Calculated properties

| compound | symmetry | system | method | result |
|---|---|---|---|---|
| Rb2TeSe2 | No. 36 | at a temperature of 300 K | r2SCAN+rVV10 | lattice thermal conductivity (a) 0.74 W/(m K); lattice thermal conductivity (b) 0.49 W/(m K); lattice thermal conductivity (c) 0.72 W/(m K) |
| RuMo3 | No. 223 | point defect Ag_Ru, 1 out of 8 | hybrid DFT (HSE06) | density of states within about 0.4 eV of the Fermi level 0.831 states/eV per atom |
| ZrHf4N6 | No. 63 | - | DFT (r2SCAN) | calculated band gap 0.00 eV |
| Zr2V3Ge4 | Pnma | - | DFT (r2SCAN) | field gradient Vzz (Zr) -1.38 ×10²¹ V/m²; field gradient's asymmetry (Zr) 0.81; quadrupole coupling size (Zr) 5.87 MHz; highest NQR line (Zr) 1.60 MHz |
| Bi2InAu3 | No. 63 | - | r2SCAN+rVV10 | net magnetic moment 0.00 μB/atom |
| PbCoRh2 | No. 139 | - | DFT-PBEsol | lattice constant a 4.039 Å; lattice constant c 7.309 Å; density 13.14 g/cm³; mean distance to the nearest neighbour 2.724 Å |
| CrTi3Sb2P6O24 | No. 1 | - | r2SCAN+U | sizes of spin moments (with spin-orbit coupling, Cr) 2.35 μB; net spin moment (with spin-orbit coupling) 1.98 μB per formula unit |
| Pd2BaGe | No. 194 | point defect V_Ge^{0}, 32-atom host supercell | DFT (r2SCAN) | mean outward shift of the defect site's first shell of neighbours -0.011 Å; largest shift of a host atom 0.025 Å |
| boron nitride | No. 216 | O_N-S_N | hybrid DFT (HSE06) | binding energy (positive if they attract) (Fermi level at the valence band's top) -0.77 eV; binding energy (positive if they attract) (Fermi level at mid-gap) -0.77 eV; binding energy (positive if they attract) (Fermi level at the conduction band's bottom) 1.40 eV; binding energy (positive if they attract) (between neutral defects) 1.80 eV |
| AlGa5Mn6 | No. 65 | - | DFT (r2SCAN) | field gradient Vzz (Al) -1.37 ×10²¹ V/m²; field gradient's asymmetry (Al) 0.13; quadrupole coupling size (Al) 4.85 MHz; highest NQR line (Al) 1.45 MHz |
| Zn3PdHf4 | No. 123 | - | DFT (r2SCAN) | plasma frequency 2.93 eV; rms Fermi velocity 3.45 ×10⁵ m/s; resistivity times mean free path 22.4 ×10⁻¹⁶ Ω m²; lowest plasma frequency 2.04 eV; highest plasma frequency 3.28 eV; resistivity times mean free path along best axis 18.3 ×10⁻¹⁶ Ω m² |
| La4N2Te3 | No. 12 | - | r2SCAN+rVV10 | highest phonon frequency 564 cm-1; highest longitudinal phonon frequency at gamma 560 cm-1; mean phonon frequency 170 cm-1; Debye temperature of the mean phonon frequency 327 K; widest phonon gap 70 cm-1; zero point energy 31.7 meV/atom |
| C | Fd-3m | S on C's site next to interstitial C | hybrid DFT (HSE06) | transition level above valence band (+2/+1) 0.51 eV; transition level below conduction band (+2/+1) 4.79 eV |
| Ru2RhAl3 | Cmmm | - | hybrid DFT (HSE06) | calculated band gap 0.00 eV |
| Ti6SiBi2 | No. 189 | - | DFT (r2SCAN) | formation energy -0.42 eV/atom |
| K5As4 | No. 4 | - | r2SCAN+rVV10 | mean surface energy of the equilibrium shape 0.24 J/m²; share of the equilibrium shape on its main form of face 45 %; flatness of the equilibrium shape 1.69; elongation of the equilibrium shape 1.47; sphericity of the equilibrium shape 0.82; formation energy of a 5 nm particle -0.434 eV per atom |